Computed values

Within r²SCAN, triclinic K2MgO12Pu3 (P-1) is found to have an energy above hull of 69 meV/atom, a cohesive energy of 5.10 eV/atom, a density of 5.49 g/cm³ and a formation energy with spin-orbit coupling of -2.562 eV/atom.
rhombohedral AgIn4LaS8 (R3m) was studied in MVS, where its calculated smallest direct gap equals 0.939 eV.
Within r²SCAN+rVV10 with HSE06 band edges, nitrogen incorporated on the selenium sublattice in triclinic CsSe3Sn (P-1) (site 2i at 0.19 0.62 0.61, in the growth that favours it most) is found to have a formation energy with Fermi level at valence band top (charge +3) of 2.92 eV, a formation energy with Fermi level at valence band top (charge +2) of 2.57 eV, a formation energy with Fermi level at valence band top (charge 0) of 3.36 eV and a formation energy with Fermi level at valence band top (charge -1) of 4.87 eV.
triclinic C20H28Br2N8 (P-1) was studied in r²SCAN+rVV10, where its nearest neighbours (C–H) equals 1.08 Å, its nearest neighbours (N–N) equals 1.31 Å, its nearest neighbours (C–N) equals 1.34 Å, its nearest neighbours (C–C) equals 1.38 Å and its nearest neighbours (C–Br) equals 1.97 Å.
Within r²SCAN, Pu3Ir4P4 (Immm) is found to have a nearest neighbours (Ir–P) of 2.30 Å, a nearest neighbours (P–P) of 2.33 Å and a nearest neighbours (Pu–P) of 3.02 Å.
Within r²SCAN+rVV10, C8H7IO (Cc) is found to have an electron effective mass of 15.00 m_e.
Within r²SCAN+rVV10, the (11-20) surface of CdSe (P63mc) (ending in CdSe over CdSe, from the bulk band edges) is found to have a surface electron affinity of 4.95 eV. In the lab, CdSe (hexagonal, P63mc) shows a surface electron affinity of 4.95 eV.
Within EAM (force field), tetragonal AlCuTi4 (P4/mmm) (-1.5% biaxial strain in the (110) plane) is found to have an energy relative to the unstrained cell of 3.299 meV/atom and a mean in-plane stress, positive in tension of -2.206 GPa.
Lanthanum incorporated on the mercury sublattice in monoclinic Cu2HgSe2SnTe2 (C2) was studied in HSE06, where its transition level above valence band (+1/0) equals 0.37 eV and its transition level below conduction band (+1/0) equals 0.00 eV.
Within r²SCAN, GdGaO3 (Pnma) is found to have a quadrupole coupling size (Ga) of 6.22 MHz and a highest NQR line (Ga) of 3.23 MHz.
Within r²SCAN+rVV10, glassy 63La2O3·37Nb2O5 (remark: a learned potential made the glass; this method failed its lab check; its conductivities tend to be low) is found to have a Allen-Feldman thermal conductivity (600 K) of 0.807 W/(m K).
Within r²SCAN, monoclinic Hf12Si13 (P2/m) is found to have a formation energy of -0.78 eV/atom.
Within r²SCAN with HSE06 band edges, nitrogen incorporated on the tellurium sublattice in cubic Nb3Sb2Te5 (I-43m) (site 12d at 0.25 0.5 0, in the growth that favours it most) (remark: further charges may be stable) is found to have a formation energy with Fermi level in mid gap of 4.44 eV.
Within HSE06, Pb6Sb6S17 (P21212) is found to have a calculated band gap of 1.58 eV.
tetragonal Br5ClCs2Os (I4mm) was studied in r²SCAN+rVV10 shifted to the HSE06 gap, where its refractive index at 589 nm (across c) equals 2.10 and its refractive index at 589 nm (along c) equals 2.21.
Within r²SCAN, tetragonal CuFe4Zn4 (I4/mmm) is found to have a plasma frequency of 6.06 eV, a rms Fermi velocity of 6.42 ×10⁵ m/s, a resistivity times mean free path of 10.6 ×10⁻¹⁶ Ω m², a lowest plasma frequency of 5.89 eV, a highest plasma frequency of 6.39 eV and a resistivity times mean free path along best axis of 7.68 ×10⁻¹⁶ Ω m².
Within r²SCAN+rVV10, hexagonal AuP2Rb5 (P6_3/mmc) is found to have an energy above hull of 0.0 meV/atom, a cohesive energy of 2.33 eV/atom, a density of 4.02 g/cm³ and a formation energy with spin-orbit coupling of -0.452 eV/atom.
Within rev-vdW-DF2, orthorhombic ClCo2I5 (Amm2) is found to have a formation energy of -0.49 eV/atom.
Within r²SCAN, a (10-11)-oriented surface of AlCV2 MAX phase (P6_3/mmc) (terminated by Al over V) is found to have a work function of 4.25 eV.
Pm-3m HfIr3(111) on P-31m BaSb2O6(11-20) was studied in r²SCAN+rVV10 (remark: this method failed a lab check: work of separation), where its work of separation equals 2.62 J/m².
Within r²SCAN+rVV10, monoclinic C2H5CuO4P (P2_1/c) is found to have an elastic constant (C11) of 36.7 GPa, an elastic constant (C12) of 7.8 GPa, an elastic constant (C13) of 6.0 GPa, an elastic constant (C22) of 72.6 GPa, an elastic constant (C23) of 20.4 GPa and an elastic constant (C33) of 48.8 GPa.
Chlorine incorporated on the oxygen sublattice in tetragonal CeO4Si (I4_1/amd) was studied in r²SCAN with HSE06 band edges (remark: further charges may be stable), where its unpaired electrons (charge +1) equals 0.00 and its unpaired electrons (charge 0) equals 1.
Within r²SCAN, Cd6SSe2Te3 (C2/m) is found to have a density of states within about 0.4 eV of the Fermi level of 0.186 states/eV per atom.
Within r²SCAN+rVV10, orthorhombic AgBr5HgRb2 (Cmc2_1) is found to have a mean Bader charge (Rb) of 0.84 e, a mean Bader charge (Ag) of 0.49 e, a mean Bader charge (Hg) of 0.72 e and a mean Bader charge (Br) of -0.58 e.
Within HSE03, cubic Cu4InSc (F-43m) (+2.4% uniaxial strain along [001]) is found to have a volume of 15.0 Å³/atom.
Within HSE06, vanadium incorporated on the tantalum site in glassy Ta28.57O71.43 (mean over sites) (remark: this method missed its lab check; a learned potential made the glass; only 1 of 6 sites gave a value) is found to have a vertical level above valence band (charge 0 to +1) of -0.18 eV and a vertical level below conduction band (charge 0 to +1) of 4.97 eV.
Al-doped PtSi(110)/Si(111) interface (Al on Si site) (1.3×10¹⁴ per cm²) was studied in HSE06 (remark: an idealized interface; the same calculation in r2SCAN failed its lab check), where its energy relative to the main interface site (in place of Si, in the interior of Si) equals 2.05 eV, its energy relative to the main interface site (in place of Si, in the third atomic layer of Si) equals 1.67 eV, its energy relative to the main interface site (in place of Si, in the first atomic layer of PtSi) equals 0.05 eV, its energy relative to the main interface site (in place of Si, in the third atomic layer of PtSi) equals 0.00 eV and its energy relative to the main interface site (in place of Si, in the interior of PtSi) equals -0.17 eV.
Within r²SCAN+U, rhombohedral BiInMn2O6 (R3) is found to have an elastic constant (C15) of -5.6 GPa.
Within r²SCAN+rVV10, Cs2CuBrCl6 (I4/mmm) is found to have a bulk over shear modulus of 2.23, a longitudinal sound speed of 2.92 km/s, a transverse sound speed of 1.54 km/s, a mean sound speed of 1.73 km/s, a Debye temperature of 167 K and a minimum lattice thermal conductivity of 0.35 W/(m K).
Within PBEsol+DMFT, rhombohedral Al2Cu4Ni (R-3m) (+2.4% uniaxial strain along [11-20], other dimensions held) is found to have a largest lasting moment of a d shell in the paramagnet of 0.046 μB, a largest instantaneous moment of a d shell of 0.948 μB and a mass enhancement of the quasiparticles of 1.071.
orthorhombic AlInS2Se (Cmc2_1) was studied in HSE06, where its calculated band gap equals 2.54 eV.
Carbon incorporated on the nitrogen sublattice in orthorhombic AsCa3N (Pnma) was studied in HSE06 (remark: further charges may be stable), where its transition level above valence band (0/-1) equals 0.90 eV and its transition level below conduction band (0/-1) equals 0.80 eV.